Calculated properties

We ran r2SCAN on tetragonal Ge₆N₁₁Y₃ [No. 100] and found that its theoretical V(∂E_g^dir/∂V) is -1.80 eV and its bulk modulus under hydrostatic loading is 89.4 GPa. When trigonal Br₉Ce₂Na₄ [No. 165] is calculated with r²SCAN+U, the total magnetic moment per atom is 0.20 μ_B/atom. We ran r²SCAN+U+rVV10 on rhombohedral Br₆CrRb₃ [No. 167] and found that its magnetic Curie temperature is 1.1 K, its mean-field ordering temperature is 1.6 K, its Weiss temperature is 1.6 K and its magnon bandwidth W is 0.53 meV. When the (100) surface of GaAlN2 [Pmc21] (ending in AlN over GaN, from the bulk band edges) is calculated with r2SCAN, the E_vac − E_CBM is 2.48 eV. When orthorhombic As₄Ba₂Sr [No. 43] is calculated with r²SCAN+rVV10, the B_0 is 38 GPa. When Be2TeSe [I-42d] is calculated with r2SCAN, the electron occupation of the 5s subshell per tellurium atom is 1.4, the band center ε_5s − E_VBM of occupied Te states is -10.97 eV, the electron occupation of the 5p subshell per tellurium atom is 4.1, the band center ε_5p − E_VBM of occupied Te states is -2.45 eV, the electron occupation of the 4p subshell per selenium atom is 4.3 and the band center ε_4p − E_VBM of occupied Se states is -3.33 eV. When monoclinic NH₄Co(HCO₂)Cl₂ [No. 15] is calculated with r²SCAN+U+rVV10, the N-projected mean phonon frequency is 614 cm-1, the H-projected mean phonon frequency is 1704 cm-1, the Co-projected mean phonon frequency is 174 cm-1, the C-projected mean phonon frequency is 913 cm-1, the O-projected mean phonon frequency is 486 cm-1 and the Cl-projected mean phonon frequency is 167 cm-1. We ran r2SCAN on Cu3Au3Ta2Te8 [R3m] (temperature: 300) and found that its phonon thermal conductivity κ_ph in the direction where it is highest, from the Boltzmann equation with r2SCAN at 300 K is 1.84 W/(m·K), its directionally averaged lattice thermal conductivity κ_l at 300 K for a monoisotopic composition (Peierls–Boltzmann equation, r2SCAN) is 1.84 W/(m·K), its Γ_4ph/Γ_total of heat-carrying phonons at 300 K (r2SCAN, BTE) is 9.4 %, its thermal-conductivity-weighted median phonon mean free path at 300 K from r2SCAN BTE calculations is 93.7 nm, its r2SCAN phonon thermal conductivity in the a direction at 300 K from Boltzmann transport theory is 1.84 W/(m·K) and its BTE-calculated b-direction phonon thermal conductivity κ_ph at 300 K in r2SCAN is 1.84 W/(m·K). When tetragonal Cl₅Cs₄In [No. 79] is calculated with r²SCAN+SOC, the valence-band spin-splitting energy is 0.00 meV and the SOC-induced conduction-band spin splitting is 9 meV. When monoclinic Sb₂Se₃ (antimony selenide) [No. 12] is calculated with r²SCAN+rVV10, the conduction-band effective mass 8° off the bc-plane normal is 0.42 m₀ and the conduction-band effective mass normal to that direction is 0.16 m₀. When Sc11Sb3O24 [P1] is calculated with r2SCAN, the elastic tensor component C11 is 342 GPa, the elastic tensor component C12 is 104 GPa, the elastic tensor component C13 is 116 GPa, the elastic tensor component C22 is 331 GPa, the elastic tensor component C23 is 108 GPa and the elastic tensor component C33 is 322 GPa. We ran r²SCAN+U on monoclinic Li₄NiO₆Se [No. 5] and found that its energy above the ground-state hull is 0.0 meV atom⁻¹ and its mass density is 4.23 g/cm³. When hexagonal Mg₃N₂ (magnesium nitride) [No. 194] (-0.75% biaxial strain in the (0001) plane) is calculated with HSE06, the ε_⊥ (normal to the (0001) plane) is 0.344 %. When orthorhombic Mn₂O₄SeSr₂ [No. 62] is calculated with r2SCAN, the largest sphere-integrated spin magnetic moment is 3.09 μB and the energy of the lowest competing magnetic order relative to the lowest altermagnetic order is -40 meV per magnetic atom. When orthorhombic AlCoY [No. 62] is calculated with r2SCAN, the Drude plasma energy ħΩ_p is 1.88 eV, the Fermi-surface rms average of v_F is 2.48 ×10⁵ m/s, the ρ_0λ product is 37.9 ×10⁻¹⁶ Ω m², the lowest Drude plasma frequency is 1.37 eV, the plasma frequency along the direction where it is highest is 2.40 eV and the ρλ product along the best axis is 23.1 ×10⁻¹⁶ Ω m². We ran r²SCAN+U+rVV10 on triclinic FePtCl₆·6H₂O [No. 2] and found that its energy above the ground-state hull is 0.0 meV atom⁻¹, its mass density is 2.92 g/cm³ and its ΔH_f (incl. SOC) is -1.044 eV atom⁻¹. Experimentally, FePtCl6(H2O)6 (R-3) has a density of 2.714 g/cm³ (given as specific gravity). When a substitutional aluminum impurity at the yttrium site neighboring interstitial oxygen in cubic yttrium oxide is calculated with PBE0, the E_b (positive if bound) for Al_Y• + Oᵢ• → (Al_Y-Oᵢ)•• is 1.20 eV, the E_b (positive if bound) for Al_Y× + Oᵢ× → (Al_Y-Oᵢ)× is 0.81 eV and the E_b (positive if bound) for Al_Y× + Oᵢ′′ → (Al_Y-Oᵢ)′′ is 0.19 eV. When orthorhombic Ag₂CdS₄Si [No. 31] is calculated with r²SCAN+SOC, the valence-band spin-splitting energy is 1 meV, the k-linear spin-splitting coefficient of the valence band is 0.07 eV Å and the SOC-induced conduction-band spin splitting is 0.00 meV. When monoclinic CeIn₃Te₆Y₂ [No. 12] is calculated with r²SCAN+rVV10, the magnetic moment at the Ce site is 1.06 μB. We ran r2SCAN on orthorhombic AgF₄Fr₂ [No. 64] and found that its energy above the ground-state hull is 0.0 meV atom⁻¹, its mass density is 6.71 g/cm³ and its ΔH_f (incl. SOC) is -2.276 eV atom⁻¹. We ran r2SCAN on the (011̄2) rhombohedral IrLiPd₃Zn₃ surface [No. 166] and found that its surface energy per unit area is 1.75 J/m². When cubic Na₃SbTe₃ [No. 198] is calculated with HSE06, the theoretical energy gap is 2.07 eV. When tetragonal Cl₄I₂MnRb₂ [No. 139] is calculated with r²SCAN+SOC, the net spin magnetization is 0.13 T. We ran r²SCAN+rVV10 on K2NaInSb2 [Cmce] and found that its E_form is -0.62 eV atom⁻¹. When Au2O3 [Fdd2] (at 300 K) is calculated with r2SCAN, the median v_g (heat carriers, lowest-κ direction) is 1.3 km/s and the median phonon scattering time for heat-carrying modes in the direction of poorest heat conduction is 70 ps. We ran r2SCAN on tetragonal Bi₂NSc₄ [No. 139] and found that its d ln M/d ln V is 2.38 and its bulk modulus under hydrostatic loading is 78.2 GPa. When a NaI(110) (Fm3̄m)/SrCN₂(011̄2) (R3̄m) junction is calculated with r²SCAN+rVV10, the W_sep is 0.44 J/m², the minimum interfacial distance is 2.46 angstrom and the interface dipole potential step ΔV is 0.79 eV. We ran r²SCAN+rVV10 on monoclinic CdLiTe₂Tl [No. 12] and found that its band center ε_5s − E_VBM of occupied Te states is -10.48 eV, its electron occupation of the 5p subshell per tellurium atom is 4.9 and its band center ε_5p − E_VBM of occupied Te states is -1.74 eV. When monoclinic Al₄CuInSe₈ [No. 5] is calculated with HSE06, the theoretical E_g^dir is 1.74 eV and the theoretical E_g (with SOC) is 1.72 eV. When hexagonal CGeMo₂ [No. 194] is calculated with r2SCAN, the unsigned quadrupole coupling constant (QCC) of Ge is 73.4 MHz, the highest NQR transition frequency for Ge is 12.2 MHz, the EFG V_zz (C) is 0.34 ×10²¹ V/m² and the EFG asymmetry (C) is 0.00. When orthorhombic PtSiZn [No. 62] is calculated with r2SCAN, the electron occupation of the 5d subshell per platinum atom is 9.1, the occupied Pt 5d band center relative to the Fermi level is -4.86 eV, the electron occupation of the 3d subshell per zinc atom is 10, the occupied Zn 3d band center relative to the Fermi level is -7.94 eV, the electron occupation of the 3p subshell per silicon atom is 3.1 and the occupied Si 3p band center relative to the Fermi level is -4.99 eV. When orthorhombic AlMo₂ [No. 63] is calculated with LDA, the theoretical energy gap is 0.00 eV.